Simulation summary

r2SCAN+rVV10 run on monoclinic C5H6ClN3 in P21/c finished: electron effective mass at 2° from the normal to the bc plane = 3.0 mₑ, electron effective mass along b = 3.1 mₑ, m_e* at 2° from c = 7.5 mₑ